Q: What does DD-RSH-CAM give for the O(F) defect in LiSeF₅ [Cc] (4a position with (x, y, z) = (0.33, 0.48, 0.3)) (remark: further charges may be stable)?
A: The transition level ε(+/-) measured from the VBM is 4.35 eV and the transition level ε(+/-) measured down from the CBM is 6.39 eV.

Task: estimate the r²SCAN result for CrMoLa₂C₃ [Cm].
Answer: mean atoms-in-molecules (AIM) basin volume for La 21.1 Å3, mean atoms-in-molecules (AIM) basin volume for Mo 16.0 Å3, mean atoms-in-molecules (AIM) basin volume for Cr 11.1 Å3 and mean atoms-in-molecules (AIM) basin volume for C 14.0 Å3

Q: What does r2SCAN+rVV10 give for TlHoSe2 [R-3m] (remark: 4f moments left out)?
A: The magnetization M is 0.00 μB per atom.

Q: What does r²SCAN give for C17H14S [P-1]?
A: The r2SCAN band gap without spin-orbit coupling is 3.33 eV.

Task: estimate the r2SCAN+U result for FeY₂SbO₇ [Imma].
Answer: rms displacement of Y along the a axis at 298 K 0.069 Å, b-axis RMS displacement of Y at 298 K 0.086 Å, rms displacement of Y along c at 298 K 0.082 Å, rms displacement of Fe along the a axis at 298 K 0.065 Å, b-axis RMS displacement of Fe at 298 K 0.062 Å and rms displacement of Fe along c at 298 K 0.061 Å

Task: estimate the r²SCAN result for SnRuCe [C2/m].
Answer: elastic tensor component C46 -2.2 GPa

Task: estimate the HSE06 result for L10 IrTa.
Answer: lowest zone-center optical phonon frequency (negative if imaginary) 126.7 cm-1

Q: What does r²SCAN give for NbCuO₃ [C2/m]?
A: The dω/dP of the highest-frequency phonon is -1.9 cm-1/GPa, the Gruneisen parameter of the highest phonon mode is -0.08 and the incompressibility is 38 GPa.

Task: estimate the RPBE result for IrAs3 [Im-3].
Answer: isotropic shear modulus 82.1 GPa, polycrystalline elastic modulus E 201 GPa, isotropic Poisson's ratio 0.225, c11 240 GPa, c12 63.1 GPa and c13 63.1 GPa

Task: estimate the r²SCAN result for Ag₁₆Ba₆N [Im-3m].
Answer: real relative permittivity (n² − k²) at 633 nm -6.3 and ε2 at 633 nm 10

Task: estimate the r²SCAN result for CoNa₅H₈ [Cmmm].
Answer: elastic tensor component C44 19.1 GPa, elastic tensor component C55 15.8 GPa and elastic tensor component C66 16.8 GPa

Q: What does HSE06 give for a CaRb₄Br₆(01-12) slab [R-3c] (terminated by a half-occupied layer of Rb over Br, from the bulk band edges)?
A: The E_vac − E_VBM is 5.70 eV.